1. MgPtSbO6 (P-31c): r²SCAN Curie temperature 141 K, mean field temperature 195 K, Curie Weiss temperature 195 K, magnon bandwidth 148 meV
2. SrCa3Cu2 (P4mm): HSE06 formation energy 0.00 eV/atom
3. LiZnVF6 (P321): r2SCAN+U formation energy -3.01 eV/atom
4. RbCdBr3 (011) surface (Pnma), Br-terminated, with Cd beneath, from the bulk band edges: HSE06 surface electron affinity 3.31 eV
5. CrTi6O12 (P-1): r2SCAN+U mean phonon frequency (Cr) 318 cm-1, mean phonon frequency (Ti) 287 cm-1, mean phonon frequency (O) 452 cm-1
6. MgRh4Se8 (F-43m), (001) surface, 5.2 Å film: HSE06 calculated band gap 0.00 eV
7. SiSe2 (P21/c): r2SCAN+D4 formation energy -0.51 eV/atom; vs observed: SiSe2 (phase not stated): formation enthalpy -0.6136 eV/atom (single crystal, 298.15 K, fluorine combustion calorimetry)
8. WMoIrAg, slab model of the (001) surface, ~10 Å thick, indexed on the ordered crystal's axes: r²SCAN work function 4.21 eV
9. Y3Si2S8Br (C2/c): r²SCAN electrons per atom (filled shells, Y 4d) 1.6, electrons per atom (filled shells, Si 3p) 2.2, electrons per atom (filled shells, S 3p) 4.7, band centre from the valence band top (filled shells, S 3p) -2.30 eV, electrons per atom (filled shells, Br 4p) 5.4, band centre from the valence band top (filled shells, Br 4p) -1.48 eV
10. YIrH6 (R-3m): r²SCAN volume 8.4 Å³/atom
11. CsNaMnBr4 (P2_1/m): r2SCAN+U+rVV10 quadrupole coupling size (Na) 1.63 MHz, highest NQR line (Na) 0.842 MHz, field gradient Vzz (Mn) 1.68 ×10²¹ V/m², field gradient's asymmetry (Mn) 0.58, quadrupole coupling size (Mn) 13.4 MHz, highest NQR line (Mn) 3.79 MHz
12. TiSnO4 (Cmmm): r²SCAN hole mass (along a) 1.5 m_e, hole mass (along b) 1.6 m_e, hole mass (along c) 2.1 m_e